We ran r²SCAN on orthorhombic TiCu4Be in Cmc21 and found that its crystal density is 7.35 g/cm³, its energy above the lowest-energy combination of other phases is 26 meV/atom, its crystal binding energy relative to isolated atoms is 4.11 eV/atom and its total DOS at the Fermi energy is 0.13 per eV per atom.

When cubic Cs2AuRhI6 in Fm-3m is calculated with r2SCAN+rVV10, the crystal density is 6.08 g/cm³, the energy above the lowest-energy combination of other phases is 90 meV/atom, the crystal binding energy relative to isolated atoms is 2.76 eV/atom and the total DOS at the Fermi energy is 0.24 per eV per atom.

We ran r²SCAN on cubic ErRu3C in Pm-3m and found that its crystal density is 11.49 g/cm³, its energy above the lowest-energy combination of other phases is -27 meV/atom and its total DOS at the Fermi energy is 0.44 per eV per atom.

When La3Ge2Cl3 in C2/m is calculated with r2SCAN+rVV10, the crystal density is 5.45 g/cm³, the energy above the lowest-energy combination of other phases is 56 meV/atom, the crystal binding energy relative to isolated atoms is 4.98 eV/atom and the total DOS at the Fermi energy is 0.31 per eV per atom.

We ran r2SCAN+rVV10 on cubic K2Na(BF4)3 in P213 and found that its crystal density is 2.18 g/cm³, its energy above the lowest-energy combination of other phases is 47 meV/atom and its crystal binding energy relative to isolated atoms is 5.02 eV/atom.

When tetragonal sodium germanide (NaGe) in P4/mmm is calculated with r²SCAN, the crystal density is 3.94 g/cm³, the energy above the lowest-energy combination of other phases is 234 meV/atom, the crystal binding energy relative to isolated atoms is 2.46 eV/atom and the total DOS at the Fermi energy is 0.38 per eV per atom. As measured, NaGe (monoclinic, P21/c) has a density of 3.09 g/cm³.

When orthorhombic CdPd2F6 in Pmn21 is calculated with r²SCAN, the crystal density is 5.55 g/cm³ and the crystal binding energy relative to isolated atoms is 3.32 eV/atom.

When cubic K2LuReH6 in Fm-3m is calculated with r2SCAN+rVV10, the crystal density is 6.08 g/cm³ and the crystal binding energy relative to isolated atoms is 2.95 eV/atom.

We ran r²SCAN on MgNi2Sn2 in P-3m1 and found that its crystal density is 7.31 g/cm³, its crystal binding energy relative to isolated atoms is 3.75 eV/atom and its total DOS at the Fermi energy is 0.22 per eV per atom.

When RbCuO in Cmcm is calculated with r2SCAN+rVV10, the crystal density is 3.99 g/cm³, the energy above the lowest-energy combination of other phases is 15 meV/atom and the crystal binding energy relative to isolated atoms is 3.66 eV/atom.

When CsCl3 in I4/mcm is calculated with r2SCAN+rVV10, the crystal density is 2.97 g/cm³, the energy above the lowest-energy combination of other phases is 23 meV/atom and the crystal binding energy relative to isolated atoms is 2.49 eV/atom.

When tetragonal BaTh2P2 in I4/mmm is calculated with r²SCAN, the crystal density is 6.86 g/cm³, the energy above the lowest-energy combination of other phases is 131 meV/atom, the crystal binding energy relative to isolated atoms is 5.40 eV/atom and the total DOS at the Fermi energy is 0.84 per eV per atom.